{"compound": "nitrogen", "space_group": "C2/c", "system": "under 2 GPa pressure", "method": "LDA", "CBM effective mass [m_0]": 1.69}
{"compound": "ordered Cd2As0.5P0.5At", "space_group": "I-4", "method": "r²SCAN-L", "CBM effective mass [m_0]": 0.08}
{"compound": "Al2Si2S5O", "space_group": "Cm", "method": "AM05", "remark": "doubtful", "CBM effective mass [m_0]": 0.59}
{"compound": "CuGeAsS", "space_group": "R3m", "method": "HSE06 with spin–orbit coupling", "CBM effective mass [m_0]": 0.10}
{"compound": "SrTe2", "space_group": "I4/mcm", "method": "r²SCAN+rVV10", "CBM effective mass [m_0]": 0.44}
{"compound": "GdRbTeS", "space_group": "R3m", "method": "r²SCAN+rVV10", "CBM effective mass [m_0]": 0.71}
{"compound": "(C8H14N2)Cl2", "space_group": "P-1", "method": "r²SCAN+rVV10", "CBM effective mass [m_0]": 2.80}
{"compound": "GaYO3", "space_group": "Pm-3m", "method": "r2SCAN", "CBM effective mass [m_0]": 0.51}
{"compound": "Cu2BiLaO2Te2", "space_group": "P4mm", "method": "r2SCAN", "CBM effective mass [m_0]": 0.12}
{"compound": "HfMnCu2S4", "space_group": "I-42m", "system": "under biaxial strain of -1% in the (010) plane", "method": "HSE06", "CBM effective mass [m_0]": 0.91}
{"compound": "Rb3FeO3", "space_group": "C2/m", "method": "r²SCAN+U", "CBM effective mass [m_0]": 0.67}
{"compound": "rhombohedral tricalcium silicate", "method": "r2SCAN", "CBM effective mass [m_0]": 0.54}
{"compound": "Rb6TeO6", "space_group": "R-3", "method": "r2SCAN", "CBM effective mass [m_0]": 0.46}
{"compound": "iron(II) oxide", "space_group": "C2/c", "method": "r²SCAN+U", "CBM effective mass [m_0]": 0.34}
{"compound": "AcNF", "space_group": "C2/m", "method": "r2SCAN", "CBM effective mass [m_0]": 0.97}
{"compound": "AuCsI4O12", "space_group": "P-1", "method": "r2SCAN", "CBM effective mass [m_0]": 7.90}